r2SCAN+rVV10 gives triclinic C₆H₂₂CuN₄O₈ [P1̄] a magnetic moment of 1.00 μB per formula unit. SCAN predicts that rhombohedral V₂O₃ (remark: the magnetic order is undecided) has a magnetic moment of 0.00 μB per formula unit. DFT-PBE gives triclinic Sr₂Sc₂B₄O₁₁ [P1̄] a magnetic moment of 0.00 μB per formula unit. AM05 gives hexagonal MnCoSi [P6₃/mmc] (remark: other calculations of this phase find no net moment) a magnetic moment of 2.39 μB per formula unit. r2SCAN+rVV10 gives orthorhombic HfTa₂O₇ [Pna2₁] a magnetic moment of 0.00 μB per formula unit. r2SCAN+U predicts that KMnVF6 [Imma] has a magnetic moment of 0.00 μB per formula unit. DFT (r2SCAN) gives rhombohedral Sr₃Ga₂O₆ [R3̄c] a magnetic moment of 0.00 μB per formula unit. DFT-PBE predicts that hexagonal PdBi [P6₃/mmc] has a magnetic moment of 0.00 μB per formula unit.